First-principles data

When Zr₃CN₂ [Cm, #8] is calculated with PET-OMAD-S (machine-learned potential), the cell volume (Z = 2) is 149.0 Å³.
When Ce2HfO6 [P-3m1] is calculated with PBEsol, the unit cell volume (9 atoms) is 110.1 Å³.
We ran PBEsol on Ag₃GaTe₄ (silver gallium telluride) [I-42m, #121] and found that its volume of the conventional unit cell is 476.3 Å³ and its number of formula units Z is 2.
We ran r2SCAN+rVV10 on CsKPdBr4 [Pmmm] and found that its unit cell volume (7 atoms) is 257.1 Å³ and its volume per atom is 36.73 Å³.
When LiOH·H₂O [Cmc2₁, #36] is calculated with r2SCAN+D4, the cell volume (24 atoms) is 178.3 Å³.
When Hg₂ZnSTe₂ [Cm, #8] is calculated with PET-MAD-S 1.6 (machine-learned potential), the cell volume (12 atoms) is 355.8 Å³.
We ran HSE06 on BaWO₃F₂ [Pmn2₁, #31] and found that its conventional cell volume (28 atoms) is 473.5 Å³ and its volume per atom is 16.91 Å³.
When Cd₂HgSe₃ (cadmium mercury selenide) [Cc, #9] is calculated with PET-OMat-S+D3(BJ) (machine-learned potential), the cell volume is 695.2 Å³ and the number of atoms in the cell is 24.
We ran PET-OMat-S (machine-learned potential) on the Pt-Sn compound Pt₃Sn₂ [Pnma, #62] and found that its unit cell volume (Z = 4) is 383.7 Å³ and its volume per atom is 19.19 Å³.
We ran r²SCAN on SrPd₅Te₂ (strontium palladium telluride) [Immm, #71] and found that its volume of the conventional unit cell (16 atoms) is 329.6 Å³.
When Sn₄SSeTe₂ [R3m, #160] is calculated with r²SCAN, the volume of the conventional unit cell (hexagonal axes) is 708.3 Å³ and the number of formula units Z is 3.
When C₁₅H₁₂F₂N₄O [P-1, #2] is calculated with r2SCAN+rVV10, the unit-cell volume (68 atoms) is 649.4 Å³.
When the Pd-Au-Ag compound Pd₆Au₅Ag [P2/m, #10] is calculated with MACE-MPA-0 (machine-learned potential), the volume of the unit cell is 200.9 Å³ and the number of atoms in the cell is 12.
We ran r²SCAN on RaCaSi (radium calcium silicide) [P4/nmm, #129] and found that its volume of the conventional unit cell is 212.2 Å³ and its number of atoms in the cell is 6.
We ran r²SCAN on LaNbIr2Al [I-4m2] and found that its cell volume (Z = 2) is 199.6 Å³ and its volume per atom is 19.96 Å³.
When Ca₃Cu₂Ge₄ (calcium copper germanide) [C2/m, #12] is calculated with r²SCAN, the unit cell volume is 363.4 Å³ and the number of atoms in the cell is 18.
We ran HSE06 on the Zn-Zr-Pd compound ZnZrPd₂ [P6₃/mmc, #194] and found that its volume of the unit cell is 136.1 Å³ and its number of atoms in the cell is 8.
When the Hf-Mo compound HfMo₃ [P4/mmm, #123] is calculated with r2SCAN+SOC, the volume of the conventional unit cell (Z = 1) is 66.59 Å³ and the volume per atom is 16.65 Å³.
We ran GFN1-xTB (tight binding) on ordered Ge₀.₂₅Si₀.₇₅ [P2/m, #10] and found that its unit cell volume (8 atoms) is 180.2 Å³.
We ran LDA on B3 silver monobromide and found that its cell volume is 217.7 Å³, its number of atoms in the cell is 8 and its volume per atom is 27.21 Å³.
When LuH₂Br [R-3m, #166] is calculated with r2SCAN+D3(BJ), the volume of the conventional unit cell (hexagonal axes) is 347.7 Å³ and the number of atoms in the cell is 24.
We ran HISS on the Au-Cu compound Au₂Cu [C2/m, #12] and found that its unit cell volume is 94.12 Å³ and its number of formula units Z is 2.
We ran PBE+D3(BJ) on copper silver sulfide [Cmcm, #63] and found that its volume of the unit cell is 209.4 Å³, its number of atoms in the cell is 12 and its volume per atom is 17.45 Å³.
We ran r²SCAN on Cu₃ZnO₄ (copper zinc oxide) [Cm, #8] and found that its volume of the unit cell (Z = 20) is 1760 Å³.
We ran MACE-MPA-0 (machine-learned potential) on SrHfNi₂Sb₂ (strontium hafnium nickel antimonide) [R3m, #160] and found that its volume of the unit cell (hexagonal axes) is 407.7 Å³ and its number of atoms in the cell is 18.
We ran PBE on lithium nitrate [R-3c, #167] and found that its unit cell volume (hexagonal axes, 30 atoms) is 302.2 Å³.
We ran PBEsol on CdCoO₂ (cadmium cobalt oxide) [R-3m, #166] and found that its conventional cell volume (hexagonal axes) is 131.0 Å³ and its number of formula units Z is 3.
When WMo2Ru2 [Fmm2] is calculated with HSE06, the cell volume (20 atoms) is 299.9 Å³ and the volume per atom is 14.99 Å³.
We ran r2SCAN+D3(BJ) on Bi3SbSe2Te4 [Pm] and found that its cell volume V is 324.8 Å³, its number of formula units Z is 1 and its volume per atom is 32.48 Å³.
When CaCu5-type LaCu₅ [P6/mmm, #191] is calculated with r²SCAN, the volume of the unit cell (Z = 1) is 93.24 Å³.
We ran LDA on ordered Ta₀.₂₅Nb₀.₇₅C [Pm-3m, #221] and found that its volume of the unit cell is 86.01 Å³ and its number of atoms in the cell is 8.
We ran r²SCAN on ordered CaSe₀.₅S₀.₅ [P4/mmm, #123] and found that its conventional cell volume (4 atoms) is 98.89 Å³.